First-principles data

Crystal; Symmetry; Method; Result
ScTi4TaGa8; C2/m; GGA-PBE; "unit cell volume 463.9 Å³; number of atoms in the cell 28; volume per atom 16.57 Å³"
Ir5Pt3; P4/mmm; LDA; "volume of the unit cell 114.5 Å³; number of atoms in the cell 8"
HfTiCu; I4mm; WC; unit-cell volume (Z = 2) 98.66 Å³
GaB3As4; P-43m; MACE-MPA-0 (machine-learned potential); volume of the unit cell (Z = 1) 127.7 Å³
cubic pyrochlore bismuth pyrotitanate; -; r2SCAN+U; "unit cell volume 1103 Å³; number of atoms in the cell 88"
Mg2HgZnS4; P3m1; MACE-MPA-0 (machine-learned potential); "unit-cell volume 187.0 Å³; number of formula units Z 1"
AlB3N4; P-43m; r²SCAN; "volume of the unit cell (8 atoms) 55.78 Å³; volume per atom 6.972 Å³"
BaFe2H6; P6/mmm; r²SCAN; unit cell volume (Z = 1) 92.79 Å³